Computed values

When Na₅UTe₅ [C2/m] is calculated with r2SCAN+rVV10, the volume is 34 A^3/atom.
We ran r2SCAN meta-GGA on LaRuAsO [P4/nmm] and found that its bare plasma frequency ω<sub>pl</sub> is 2.54 eV, its root mean square (RMS) electron velocity on the Fermi surface is 4.54 ×10⁵ m/s, its electrical resistivity times electron MFP is 37.1 ×10⁻¹⁶ Ω m², its minimum plasma frequency is 0.27 eV, its maximum plasma frequency is 3.10 eV and its product of bulk resistivity and mean free path (ρ<sub>0λ</sub>) along the optimal axis is 24.8 ×10⁻¹⁶ Ω m².
We ran HSE06 hybrid DFT on VSnS<sub>2</sub>Se<sub>2</sub> [P-3m1] (in the NbSnS<sub>2</sub>Se<sub>2</sub> lattice) and found that its net magnetic moment μ is 0.2 μB/atom.
When Ba<sub>5</sub>Sr<sub>2</sub>MgZn<sub>2</sub> [P4/mbm] is calculated with r2SCAN meta-GGA, the avg. Bader charge (Ba) is 0.83 e, the avg. Bader charge (Mg) is -1.43 e and the avg. Bader charge (Zn) is -1.60 e.
We ran r2SCAN meta-GGA on YbZn<sub>2</sub>P<sub>2</sub> [P-3m1] and found that its number of 5d electrons per ytterbium atom in filled states is 2.0, its number of 4f electrons per ytterbium atom in filled states is 13.8, its Yb 4f-band center vs. E<sub>F</sub> (occupied states) is -0.28 eV, its number of 3d electrons per zinc atom in filled states is 10, its Zn 3d-band center vs. E<sub>F</sub> (occupied states) is -8.38 eV and its number of 3p electrons per phosphorus atom in filled states is 4.4.
When Ba<sub>2</sub>OI<sub>2</sub> [Ibam] is calculated with r2SCAN+rVV10 shifted to the HSE06 gap, the long-wavelength limit of the optical refractive index n<sub>∞</sub> is 1.93, the clamped-ion dielectric permittivity ε(∞) is 3.72, the n(589 nm) is 1.98, the long-wavelength refractive-index anisotropy is 0.020, the birefringence value (Δn) at λ = 589 nm is 0.021 and the Abbe number V<sub>d</sub> is 28.
We ran r2SCAN meta-GGA on PdAuSn<sub>4</sub> [P4/mmm] (remark: metallic, and in good metals electrons carry most of the heat) and found that its electronic heat conductivity λ<sub>e</sub> at room temperature by the Wiedemann–Franz–Lorenz law is 44 W/(m K), its Pugh ratio (K/G) is 7.12, its longitudinal sound velocity v<sub>L</sub> is 3.25 km s⁻¹, its transverse wave speed c<sub>T</sub> is 1.12 km s⁻¹, its average sound velocity is 1.27 km s⁻¹, its Debye temperature is 131 K and its minimum lattice thermal conductivity is 0.37 W/(m K).
When F-43m BeSe(110) on Pnma CaSc2O4(101) is calculated with r2SCAN+rVV10 with HSE06 band edges, the valence band offset ΔE<sub>v</sub> (positive if lower in the substrate) is 2.37 eV and the conduction band offset ΔE<sub>c</sub> (positive if lower in the substrate) is 0.51 eV.
When Fm-3m Ir2P(111) on P21/m Zn3Mo2O9(001) is calculated with r2SCAN+rVV10, the minimum distance across the interface d<sub>min</sub> is 2.11 Å and the interface dipole potential is 0.09 eV.
We ran r2SCAN + SOC on CuYCaSeS₂ [Cmcm, No. 63] and found that its intrinsic carrier conc. (T = 900 K) is 2.4e+16 per cm³.
When Li<sub>2</sub>V<sub>2</sub>SeS<sub>3</sub> [P3m1] is calculated with r2SCAN shifted to the HSE06 gap, the long-wavelength limit of the optical refractive index n<sub>∞</sub> is 3.29, the clamped-ion dielectric permittivity ε(∞) is 10.8, the n(589 nm) is 3.55, the long-wavelength refractive-index anisotropy is 0.837, the birefringence value (Δn) at λ = 589 nm is 1.472 and the direct absorption onset at α = 1 μm⁻¹ is 1.53 eV.
We ran r2SCAN+rVV10 on Cs<sub>3</sub>Pr<sub>2</sub>ScSe<sub>6</sub> [C2/m] and found that its hole effective mass along the a axis is 0.56 mₑ, its hole effective mass along the b axis is 0.60 mₑ and its effective mass of holes along c* is 3.9 mₑ.
We ran r2SCAN meta-GGA on Ti10Si3Sb3 [P-62m] and found that its number of 3d electrons per titanium atom in filled states is 3.0, its Ti 3d-band center vs. E<sub>F</sub> (occupied states) is -1.71 eV, its number of 3p electrons per silicon atom in filled states is 3.2, its Si 3p-band center vs. E<sub>F</sub> (occupied states) is -3.17 eV, its number of 5s electrons per antimony atom in filled states is 1.5 and its Sb 5s-band center vs. E<sub>F</sub> (occupied states) is -10.79 eV.
We ran PET-OMAD-S (machine-learned potential) on Cd<sub>2</sub>Zn<sub>4</sub>Se<sub>3</sub>Te<sub>3</sub> [P3m1] and found that its C<sub>44</sub> is 14.18 GPa, its Poisson's ratio (Voigt–Reuss–Hill average) is 0.339, its longitudinal acoustic velocity (polycrystalline average) is 3.624 km s⁻¹, its polycrystalline shear wave velocity is 1.788 km s⁻¹ and its θ<sub>D</sub> from the mean sound velocity is 199.0 K.
When Au<sub>6</sub>Si [P4/mmm] is calculated with AM05 (remark: without LO-TO splitting), the highest optical phonon frequency at Γ is 295 cm^-1.
We ran Boltzmann equation in PET-OMat, on a structure that the potential relaxed and DFT didn't on GdSiBO<sub>5</sub> [P2<sub>1</sub>/c] (temperature: 300) and found that its average phonon thermal conductivity at room temperature from Boltzmann transport with an ML potential is 6.10 W/(m K), its lattice contribution to the thermal conductivity at room temperature, maximum over all directions (Boltzmann transport, machine-learnt potential) is 6.83 W/(m K), its MLIP-BTE phonon thermal conductivity at room temperature, minimised over all directions is 5.57 W/(m K), its κ<sub>ph</sub> anisotropy ratio (max/min, 300 K, MLFF + BTE) is 1.23, its κ<sub>L</sub>,avg (300 K, isotopically pure, BTE, MLIP) is 6.15 W/(m K) and its mode-averaged relative phonon linewidth ⟨Γ/ω⟩ (MLFF + BTE, 300 K) is 1.33 %.